Calculated properties

DFT-PBEsol predicts that MgO5Zr2 [Cmcm] has a unit cell volume (32 atoms) of 425.7 Å³. DFT-PBEsol gives AgMn2Ni3 [P4/mmm] a unit cell volume (6 atoms) of 73.52 Å³. DFT-PBEsol gives Mo4Nb2Ta [R3m] a unit cell volume (hexagonal axes) of 339.5 Å³, a number of formula units Z of 3 and a volume per atom of 16.17 Å³. vdW-DF-cx predicts that Ir2PdZr [P4/mmm] has a unit cell volume (4 atoms) of 61.71 Å³. r2SCAN+U predicts that Cs3NpCl8 [Cc] has a unit cell volume (48 atoms) of 1659 Å³ and a volume per atom of 34.56 Å³. DFT (LDA) predicts that As2CsF8Rb [C2] has a unit cell volume of 426.0 Å³ and a number of formula units Z of 2. r2SCAN+rVV10 gives Bi6C14Cs2Pb [Pm] a unit cell volume (23 atoms) of 534.1 Å³ and a volume per atom of 23.22 Å³. DFT-r2SCAN gives zinc telluride [P4_2/mnm] a unit cell volume (Z = 4) of 240.7 Å³.